| Crystal | Space group | System | Theory | Result |
|---|---|---|---|---|
| tetragonal Sr3Fe2TiO9 (strontium iron titanium oxide) | P4/mmm, tetragonal | - | r²SCAN+U | Drude plasma energy ħΩ_p 2.26 eV; v_F,rms 5.91 ×10⁵ m/s; electrical resistivity times electron MFP 61.7 ×10⁻¹⁶ Ω m²; ω_p,min 1.23 eV; highest plasma frequency ω_p in any direction 2.62 eV; best-axis ρλ 48.2 ×10⁻¹⁶ Ω m² |
| orthorhombic PbZnS2 (lead zinc sulfide) | Pmn2_1, orthorhombic | - | r2SCAN | density 5.528 g/cm³; mean distance to the closest neighbouring atom 2.416 Å; lattice constant a 3.942 Å; lattice parameter b 10.18 Å; cell parameter along the c axis 5.042 Å; average Pb-site bond length (4 nearest neighbors) 2.941 Å |
| LaYSn | I4/mmm | - | r2SCAN | μ_0M_s 0.13 T; spin polarisation at the Fermi level 56 % |
| YNb3S6 | P63/mcm | at 600 K | r2SCAN | force from third-order IFCs as % of that from second-order IFCs at classical thermal displacements 19; % of heat-carrying phonon scattering from 4ph processes 7; percentage of κ_lat carried by phonon coherences 3 |